Calculated properties

r²SCAN+rVV10 predicts that a film of trigonal BaSb2O6(11-20) on rhombohedral MgB9N(0001) has an ideal work of separation of 3.27 J m⁻², a minimum atom–atom distance between film and substrate of 1.42 Å and an interfacial dipole shift of -0.520 eV.

r²SCAN+rVV10 predicts that Im-3m Nb(110) on P63/mmc WS2(0001) (remark: this method failed a lab check: work of separation) has an ideal work of separation of 1.43 J m⁻².